DFT results

Task: estimate the DFT-r2SCAN result for HfTiRe in P4/nmm.
Answer: unit cell volume (6 atoms) 106.3 Å³

Q: What does DFT-PBE give for rubidium tungsten oxide (Rb<sub>2</sub>WO<sub>4</sub>) in C2/m?
A: The unit cell volume (28 atoms) is 605.1 Å³ and the volume per atom is 21.61 Å³.